{"formula": "MgCdGe2As4", "sg": "I-4, tetragonal", "xc": "r²SCAN+rVV10", "magnetic moment per formula unit [μB]": 0.00}
{"formula": "rock-salt VO", "sg": "Fm-3m, cubic", "xc": "BLYP", "remark": "in its own antiferromagnetic order", "magnetic moment per formula unit [μB]": 0.00}
{"formula": "Cu2NbO3", "sg": "P1", "xc": "r2SCAN meta-GGA", "magnetic moment per formula unit [μB]": 0.00}
{"formula": "ZrMnGeC", "sg": "P-6m2, hexagonal", "xc": "DFT (PBEsol)", "remark": "another spin order may be lower", "magnetic moment per formula unit [μB]": 1.08}